Simulation summary

compound & symmetry & functional & remark & ΔE relative to the Pc configuration [meV/atom] \\
\hline
CoFe$_3$N$_4$ & Pmm2 & MS1 & doubtful: it includes the strain energy of another functional's geometry & -0.211 \\